{"compound": "BaAuSF", "space_group": "Cmme", "system": "N(S)", "method": "r2SCAN with HSE06 band edges", "ZPL for capture of a valence-band hole (initial charge state -1) [eV]": 1.27, "relaxation energy for hole capture in charge state -1 [eV]": 0.42, "average phonon energy for hole capture in charge state -1 [meV]": 23, "Huang–Rhys factor S (lower bound, hole capture, q = -1)": 18.2, "classical hole capture barrier (q = -1) [eV]": 0.44, "free-to-bound emission peak (radiative hole capture, initial q = -1) [eV]": 0.86}